formula  symmetry  functional  elastic constant C44 [GPa]  elastic constant C55 [GPa]  elastic constant C66 [GPa]  elastic constant C14 [GPa]  elastic constant C15 [GPa]  elastic constant C16 [GPa]
triclinic C8H8Ag2N4O5S  P-1  r2SCAN+rVV10  12.8  19.9  4.2  -1.3  8.3  -1.6